Computed values

[GGA-PBEsol] NaLiAgF6 (P-31c): cell volume V (18 atoms) = 232.7 Å³